PBE predicts that ordered Cs$_{0.5}$K$_{0.5}$HgI$_{3}$ (C222$_{1}$, orthorhombic) has a unit cell volume of 3672 Å³ and a number of atoms in the cell of 40. MACE-MPA-0 (machine-learned potential) gives Ta5N6 (P63/mcm) a unit cell volume of 246.4 Å³ and a number of formula units Z of 2.